First-principles data

Compound & Space group & Case & Functional & Remark & ΔE_sub [eV] \\
\hline
moncheite (platinum ditelluride) & - & Re incorporated on the Pt sublattice (Re_Pt), 1 out of 9 & PET-OMAD-S (machine-learned potential) & - & 2.24 \\
SrMgIrGe2 & I-4m2, tetragonal & Si incorporated on the Ge sublattice (Si_Ge), 1 out of 10 & DFT-r2SCAN & - & -0.08 \\
orthorhombic magnesium germanium nitride & Pna2_1, orthorhombic & Au incorporated on the Mg sublattice (Au_Mg), 1 out of 8 & DFT (LDA) & doubtful: it includes the strain energy of another functional's geometry & 5.48 \\
Rb3K2CuSb2 & R-3m, rhombohedral & Ca incorporated on the Rb sublattice (Ca_Rb) (next to 3 Cu, 4 K, 4 Rb and 3 Sb), 1 out of 12 & DFT (LDA) & doubtful: it includes the strain energy of another functional's geometry & 0.51 \\
MgSc6In & P4/mmm & Ta substituting for Sc (next to 2 In, 2 Mg and 8 Sc), 1 in 24 & DFT-r2SCAN & - & 0.72 \\
MoNiAl10 & R-3, rhombohedral & Co incorporated on the Ni sublattice (Co_Ni), 1 out of 4 & DFT-HSE06 & - & 0.48 \\
Sc2Ru12P7 & P-6, hexagonal & Se incorporated on the P sublattice (Se_P) (7-fold site), 1 out of 14 & r²SCAN+D3(BJ) & - & 1.81 \\
CaGaAlS4 & C2/c, monoclinic & Co incorporated on the Ga sublattice (Co_Ga), 1 out of 6 & r²SCAN+rVV10 & doubtful: it includes the strain energy of another functional's geometry & 1.83 \\
Sc6As2Te3Se & P-1, triclinic & P incorporated on the Te sublattice (P_Te) (site 1 of 2), 1 out of 9 & DFT-HSE06 & - & -0.84 \\
ordered Sn0.125Ge0.25Si0.625 & Amm2, orthorhombic & C incorporated on the Sn sublattice (C_Sn), 1 out of 4 & DFT (LDA) & doubtful: it includes the strain energy of another functional's geometry & 0.88 \\
Al6Ge5 & R-3c, rhombohedral & Mg incorporated on the Ge sublattice (Mg_Ge) (4-fold site), 1 out of 20 & DFT-r2SCAN & - & 1.84 \\
HfTaSe2Te2 & P2/m, monoclinic & Bi incorporated on the Hf sublattice (Bi_Hf), 1 out of 4 & MACE-MPA-0 (machine-learned potential) & doubtful: it includes the strain energy of another functional's geometry & 3.09 \\
Zr4CN3 & P4/mmm, tetragonal & Ge incorporated on the C sublattice (Ge_C), 1 out of 4 & SOGGA11 & - & 4.45 \\
TiAu2 & I4/mmm, tetragonal & Sr incorporated on the Ti sublattice (Sr_Ti), 1 out of 9 & DFT-r2SCAN & doubtful: it includes the strain energy of another functional's geometry & 1.08 \\
KRuO3 & R-3m, rhombohedral & Ir incorporated on the Ru sublattice (Ir_Ru), 1 out of 8 & DFT-r2SCAN & doubtful & 1.48 \\
α-elemental tantalum & - & Pd substitutional (Pd_Ta), 1 out of 32 & DFT-PBEsol & doubtful & -0.66 \\
La2AgZn4Ge3 & C222, orthorhombic & Sn incorporated on the Ge sublattice (Sn_Ge) (4-fold site), 1 out of 9 & DFT-HSE06 & doubtful: it includes the strain energy of another functional's geometry & -0.12 \\
Nb3MoAl2C2 & P3m1, trigonal & vanadium incorporated on the Nb sublattice (site 1 of 3), 1 out of 12 & rev-vdW-DF2 & doubtful: it includes the strain energy of another functional's geometry & 0.19 \\
YRh2Zn3 & P6/mmm, hexagonal & Al incorporated on the Zn sublattice (Al_Zn), 1 out of 18 & DFT-r2SCAN & - & -0.74 \\
Zr2PdGe2 & C2/m & Si substituting for Ge (next to 1 Ge, 3 Pd and 5 Zr), 1 in 12 & SevenNet-l3i5 (machine-learned potential) & - & -0.41 \\
Y2PdGa & P2_1/m, monoclinic & Au incorporated on the Pd sublattice (Au_Pd), 1 out of 8 & PET-OMat-S (machine-learned potential) & - & 0.03 \\
V7Cr & I4/mmm, tetragonal & Nb incorporated on the Cr sublattice (Nb_Cr), 1 out of 4 & PET-OMat-S (machine-learned potential) & - & 0.47 \\
ordered GeS0.25Se0.75 & Pm, monoclinic & Cl incorporated on the S sublattice (Cl_S) (site 1 of 2), 1 out of 4 & DFT-r2SCAN & doubtful: it includes the strain energy of another functional's geometry & 0.60 \\
marcasite-type ruthenium dinitride & - & vanadium incorporated on the Ru sublattice, 1 out of 8 & SevenNet-0 (machine-learned potential) & - & -2.17 \\
Mn2CoGe & F-43m, cubic & Al incorporated on the Ge sublattice (Al_Ge), 1 out of 8 & BEEF-vdW & doubtful: it includes the strain energy of another functional's geometry & -0.54 \\
HfNb2P & Cmcm, orthorhombic & Zr incorporated on the Hf sublattice (Zr_Hf), 1 out of 6 & MS-PBEl & doubtful: it includes the strain energy of another functional's geometry & -0.11 \\
rock-salt tantalum(IV) carbide & - & Al incorporated on the Ta sublattice (Al_Ta), 1 out of 16 & PET-OMAD-S (machine-learned potential) & - & 1.65 \\
Sr2TiRuO6 & Fm-3m, cubic & K incorporated on the Sr sublattice (K_Sr), 1 out of 8 & r²SCAN+rVV10 & doubtful: it includes the strain energy of another functional's geometry & 2.98 \\
MoNi2Si2 & P4/mbm, tetragonal & As incorporated on the Si sublattice (As_Si), 1 out of 12 & r²SCAN+SOC & doubtful: it includes the strain energy of another functional's geometry & 1.43 \\
MgScIrNi & F-43m & Fe substituting for Ir, 1 in 8 & DFT-PBEsol & - & 2.06 \\
Hf3Zr3VBi2 & P31m & Ti substituting for Zr, 1 in 9 & DFT-r2SCAN & - & 0.57 \\
Y3SnTe2 & C2/c & I substituting for Te (site 2 of 2), 1 in 12 & GAM & doubtful: it includes the strain energy of another functional's geometry & 0.82 \\